Compound  Symmetry  Functional  Result
Y7MnCl12  #148  r²SCAN+rVV10  Neel temperature 17 K; mean field temperature 24 K; Curie Weiss temperature -24 K; magnon bandwidth 6.1 meV
BaCr2(P2O7)2  P-1  r²SCAN+U  Neel temperature 7.9 K; mean field temperature 12 K; Curie Weiss temperature 3.5 K; magnon bandwidth 3.1 meV; fastest magnon speed 0.71 km/s; slowest magnon speed 0.34 km/s
PtF5  C2/c  r²SCAN+rVV10  Neel temperature 13 K; mean field temperature 19 K; Curie Weiss temperature -1.4 K; magnon bandwidth 14 meV; fastest magnon speed 3.8 km/s; slowest magnon speed 1.6 km/s
Mg2WMoO6  P1  r2SCAN  Neel temperature 206 K; mean field temperature 323 K; Curie Weiss temperature -86 K; magnon bandwidth 193 meV; fastest magnon speed 28 km/s; slowest magnon speed 13 km/s
Ba3La2Cr2Ti3O15  #65  r2SCAN  Neel temperature 120 K; mean field temperature 328 K; Curie Weiss temperature -380 K; magnon bandwidth 59 meV; fastest magnon speed 26 km/s
Rb2NiRhF6  #139  r²SCAN+U  Neel temperature 165 K; mean field temperature 265 K; Curie Weiss temperature -210 K; magnon bandwidth 143 meV; fastest magnon speed 25 km/s; slowest magnon speed 11 km/s
TiCo2Zn  #123  r2SCAN  Neel temperature 530 K; mean field temperature 719 K; magnon bandwidth 669 meV; fastest magnon speed 150 km/s; slowest magnon speed 98 km/s
Cs4CaMn3Cl12  #229  r²SCAN+U+rVV10  Neel temperature 52 K; mean field temperature 84 K; Curie Weiss temperature -92 K; magnon bandwidth 8.7 meV; fastest magnon speed 3.9 km/s
MgZr5Zn3  #193  r2SCAN  Neel temperature 289 K; mean field temperature 367 K; Curie Weiss temperature 160 K; magnon bandwidth 209 meV; fastest magnon speed 56 km/s; slowest magnon speed 30 km/s
Na2Mn2OSe2  #139  r2SCAN  Neel temperature 170 K; mean field temperature 392 K; Curie Weiss temperature -749 K; magnon bandwidth 41 meV; fastest magnon speed 10 km/s
FeAuBr3Cl  #1  r²SCAN+U+rVV10  Neel temperature 11 K; mean field temperature 18 K; Curie Weiss temperature -25 K; magnon bandwidth 2.3 meV; fastest magnon speed 1.8 km/s; slowest magnon speed 0.25 km/s